Simulation summary

Mo2TaC2N (P-3m1) | r²SCAN (remark: without LO-TO splitting) | top zone-centre optical mode 681 cm⁻¹